Calculated properties

compound	symmetry	method	remark	d_min(Se–first shell) [Å]	longest Se–neighbour distance in the first coordination sphere [Å]
Mn₆S₄SeTe	Cm	HSE06	not the ground state	2.573	2.594
Mg₂ZnCdSe₄	Cm	r2SCAN	-	2.457	2.654